film of orthorhombic PdF4(100) on hexagonal MoS2(0001)
functional: r2SCAN+rVV10
work of interfacial separation: 0.705 J/m²
minimum interfacial distance: 2.65 Å
interface dipole barrier: 4.53 eV

film of hexagonal WN(0001) on monoclinic In6S7(001)
functional: r2SCAN+rVV10
remark: this method failed a lab check: work of separation
work of interfacial separation: 2.17 J/m²

film of orthorhombic FeAl6(111) on bcc Li(110)
functional: r2SCAN+rVV10
work of interfacial separation: 1.67 J/m²
minimum interfacial distance: 2.58 Å
work function of FeAl6 minus that of Li: 1.07 eV

film of tetragonal TiAl(001) on tetragonal GeO2(110), lattice match 4
functional: r2SCAN+rVV10
remark: this method failed a lab check: work of separation
work of interfacial separation: 3.43 J/m²

film of cubic Mo3Ga(100) on fcc Cu(100)
functional: r2SCAN+rVV10
work of interfacial separation: 3.90 J/m²
minimum interfacial distance: 2.43 Å
work function of Mo3Ga minus that of Cu: 0.0960 eV

Pnma Sr2Si(100) on I-42d CuGaS2(103)
functional: r2SCAN+rVV10
work of interfacial separation: 1.48 J/m²
minimum interfacial distance: 2.22 Å
interface dipole barrier: -3.09 eV

film of cubic InSb(111)A on hexagonal MoTe2(0001)
functional: r2SCAN+rVV10
work of interfacial separation: 0.33 J/m²
minimum interfacial distance: 3.55 Å

film of cubic BaSnO3(100) on tetragonal PrOBr(001)
functional: r2SCAN+rVV10
work of interfacial separation: 0.451 J/m²
minimum interfacial distance: 2.91 Å
interface dipole barrier: 1.11 eV

film of hexagonal LaZn5(0001) on cubic HfO2(111)
functional: r2SCAN+rVV10
remark: this method failed a lab check: work of separation
work of interfacial separation: 0.85 J/m²

film of orthorhombic LaGaO3(110) on rhombohedral LaAlO3(0001), lattice match 3
functional: r2SCAN+rVV10
work of interfacial separation: 3.93 J/m²
minimum interfacial distance: 1.87 Å
interface dipole barrier: -0.230 eV

film of rutile IrO2(101) on cubic InP(110)
functional: r2SCAN+rVV10
remark: this method failed a lab check: work of separation
work of interfacial separation: 1.80 J/m²

film of cubic YSb(100) on cubic Fe4N(100)
functional: r2SCAN+rVV10
work of interfacial separation: 2.26 J/m²
minimum interfacial distance: 2.55 Å
work function of YSb minus that of Fe4N: -0.0283 eV

film of fcc Pt(111) on hexagonal Ti(10-10)
functional: r2SCAN+rVV10
work of interfacial separation: 6.32 J/m²
minimum interfacial distance: 2.40 Å
work function of Pt minus that of Ti: 1.85 eV

film of rhombohedral Bi2Te2Se(0001) on hexagonal WSe2(0001)
functional: r2SCAN+rVV10
work of interfacial separation: 0.263 J/m²
minimum interfacial distance: 3.60 Å
interface dipole barrier: -0.00310 eV

film of fcc Au(111) on rhombohedral CaSnF6(01-12)
functional: r2SCAN+rVV10
remark: this method failed a lab check: work of separation
work of interfacial separation: 0.330 J/m²

film of L10 MnPt(110) on orthorhombic Ba2ZnBi2(011)
functional: r2SCAN+rVV10
remark: this method failed a lab check: work of separation
work of interfacial separation: 1.79 J/m²

film of c-BN(110) on monoclinic SrAl4O7(001)
functional: r2SCAN+rVV10
work of interfacial separation: 1.76 J/m²
minimum interfacial distance: 1.42 Å
interface dipole barrier: 1.49 eV

film of rhombohedral NaHoS2(10-11) on cubic Dy2O3(110)
functional: r2SCAN+rVV10
work of interfacial separation: 1.15 J/m²
minimum interfacial distance: 2.18 Å
interface dipole barrier: 1.49 eV

film of cubic ZnS(100) on cubic LiCl(100)
functional: r2SCAN+rVV10
work of interfacial separation: 0.303 J/m²
minimum interfacial distance: 2.49 Å
interface dipole barrier: 1.17 eV

film of tetragonal Ga2AsP(100) [zincblende (110)] on β-ThCl4(100)
functional: r2SCAN+rVV10
work of interfacial separation: 0.35 J/m²
minimum interfacial distance: 2.37 Å
interface dipole barrier: -0.70 eV

film of orthorhombic SrCaSn(100) on monoclinic ZnWO4(010)
functional: r2SCAN+rVV10
work of interfacial separation: 1.07 J/m²
minimum interfacial distance: 2.32 Å
interface dipole barrier: -1.95 eV

film of γ′-Cu3Al(001) on hexagonal WC(10-10), lattice match 4
functional: r2SCAN+rVV10
work of interfacial separation: 3.24 J/m²
minimum interfacial distance: 1.98 Å
work function of Cu3Al minus that of WC: -0.686 eV

film of cubic InAs(110) on cubic SnTe(110)
functional: r2SCAN+rVV10
work of interfacial separation: 0.765 J/m²
minimum interfacial distance: 2.91 Å
interface dipole barrier: 0.000567 eV

film of trigonal Ta2C(0001) on cubic BaO(100)
functional: r2SCAN+rVV10
remark: this method failed a lab check: work of separation
work of interfacial separation: 1.27 J/m²

film of tetragonal HfH2(112) on cubic Ca3SnO(100)
functional: r2SCAN+rVV10
remark: this method failed a lab check: work of separation
work of interfacial separation: 1.34 J/m²

film of spinel MgSc2S4(110) on tetragonal Si3Ge(112) [diamond structure (110)]
functional: r2SCAN+rVV10
work of interfacial separation: 1.20 J/m²
minimum interfacial distance: 2.13 Å
interface dipole barrier: -0.478 eV

film of hcp Os(10-11) on cubic CoSi2(110), lattice match 3
functional: r2SCAN+rVV10
work of interfacial separation: 5.04 J/m²
minimum interfacial distance: 2.29 Å
work function of Os minus that of CoSi2: 0.402 eV

film of hexagonal Zr(0001) on rhombohedral BaSnF6(01-12)
functional: r2SCAN+rVV10
remark: this method failed a lab check: work of separation
work of interfacial separation: 3.02 J/m²

Fm-3m TbTe(100) on I4/mmm Pt2Si(100)
functional: r2SCAN+rVV10
work of interfacial separation: 2.19 J/m²
minimum interfacial distance: 2.68 Å
work function of TbTe minus that of Pt2Si: -2.15 eV

film of cubic Si(100) on α-SrBr2(001)
functional: r2SCAN+rVV10
work of interfacial separation: 0.69 J/m²
minimum interfacial distance: 2.48 Å
interface dipole barrier: 0.86 eV

film of monoclinic ZnAs2(100) on orthorhombic Bi2TeO6(010)
functional: r2SCAN+rVV10
work of interfacial separation: 1.11 J/m²
minimum interfacial distance: 1.94 Å
interface dipole barrier: -1.25 eV

Fm-3m BaF2(111) on P63/mmc SrCuAs(11-20), fit 2
functional: r2SCAN+rVV10
work of interfacial separation: 0.738 J/m²
minimum interfacial distance: 2.12 Å
interface dipole barrier: -0.951 eV